Calculated properties

- orthorhombic AgSbS2 (silver antimony disulfide) (space group Pnma, #62): r²SCAN+D3(BJ)-ATM conventional cell volume (16 atoms) 373.6 Å³
- orthorhombic In3AlSb2P2 (space group Pmm2, #25): MACE-MPA-0 (machine-learned potential) cell volume V 234.8 Å³, number of formula units Z 1
- cubic Pt7Ge (space group Fm-3m, #225): WC unit cell volume (32 atoms) 484.5 Å³
- monoclinic CaCuP2O7 (space group P21/c, #14): revPBE+D3 cell volume (44 atoms) 519.2 Å³
- cubic In4SbP3 (space group Pm-3m, #221): PBEsol conventional cell volume 178.4 Å³, number of formula units Z 1
- monoclinic Zr2Rh4In3 (space group C2/m, #12): r²SCAN unit cell volume 315.4 Å³, number of atoms in the cell 18
- tetragonal SrLaCuO4 (space group I4mm, #107): r²SCAN volume of the conventional unit cell (14 atoms) 183.5 Å³
- BaPbTi2O6 (space group P4/mmm): PBE unit cell volume 127.5 Å³, number of formula units Z 1
- rutile magnesium difluoride: PET-OMat-S+D3(BJ) (machine-learned potential) volume of the conventional unit cell 66.66 Å³, number of atoms in the cell 6
- triclinic YTaBr2Cl6 (space group P1, #1): PBE+D3(BJ) conventional cell volume (Z = 1) 293.3 Å³, volume per atom 29.33 Å³
- trigonal CoCu3Al6 (space group P3m1, #156): mBEEF conventional cell volume (Z = 1) 140.5 Å³
- Sn6AlGa2N3 (space group C2/m): PBEsol cell volume 446.2 Å³, number of formula units Z 2
- rhombohedral Ba2MgCu (space group R3m, #160): PBEsol volume of the conventional unit cell (hexagonal axes, 12 atoms) 469.3 Å³
- GeAs2Te (space group R-3m): r²SCAN+rVV10 volume of the conventional unit cell (hexagonal axes) 599.3 Å³, number of formula units Z 6, volume per atom 24.97 Å³
- TeP2O6F2 (space group P-3): HSE06+D3 unit cell volume (11 atoms) 160.3 Å³
- rhombohedral Ba3SrSi8 (space group R32, #155): PBEsol volume of the conventional unit cell (hexagonal axes, 36 atoms) 870.2 Å³
- tetragonal HfZrSe4 (space group I-4m2, #119): LAK cell volume 339.9 Å³, number of formula units Z 2
- trigonal RbScHf2Se6 (space group P-31m, #162): r²SCAN+rVV10 cell volume V (Z = 1) 314.7 Å³
- rhombohedral SnTe (stannous telluride) (space group R3m, #160): r²SCAN+rVV10 unit-cell volume (hexagonal axes, 6 atoms) 191.6 Å³
- monoclinic K2CaPbO4 (space group P2/m, #10): r²SCAN cell volume V 125.8 Å³, number of atoms in the cell 8
- TiHg (space group P4/mmm): r²SCAN volume of the conventional unit cell (2 atoms) 37.22 Å³, volume per atom 18.61 Å³
- orthorhombic CIN (space group Pmmn, #59): rev-vdW-DF2 unit cell volume 155.9 Å³, number of atoms in the cell 6
- rhombohedral Hg2STe (space group R3m, #160): Stillinger-Weber (force field) unit cell volume (hexagonal axes, 12 atoms) 348.2 Å³
- orthorhombic GeSn3O8 (space group Pmmm, #47): r²SCAN unit cell volume 137.0 Å³, number of formula units Z 1, volume per atom 11.42 Å³
- kesterite Cu2ZnSiTe4: PBEsol conventional cell volume 415.0 Å³, number of atoms in the cell 16, volume per atom 25.94 Å³
- cubic Ac3SbTe3 (space group P213, #198): r²SCAN+rVV10 volume of the conventional unit cell (28 atoms) 990.4 Å³, volume per atom 35.37 Å³
- orthorhombic CsI5 (space group Cmcm, #63): r²SCAN+rVV10 conventional cell volume 1111 Å³, number of formula units Z 4
- Mo2GaC MAX phase: PET-OMAD-S (machine-learned potential) conventional cell volume (8 atoms) 104.1 Å³
- trigonal Mo3SnS7Se (space group P3m1, #156): BEEF-vdW unit cell volume (Z = 1) 253.4 Å³, volume per atom 21.12 Å³
- CsTmMo2O8 (space group Pccm): r²SCAN cell volume 379.9 Å³, number of formula units Z 2
- tetragonal PdSbO4 (space group I41md, #109): r²SCAN cell volume V (24 atoms) 277.4 Å³
- hexagonal Zr3Se2S (space group P-62m, #189): r²SCAN+rVV10 cell volume 115.4 Å³, number of formula units Z 1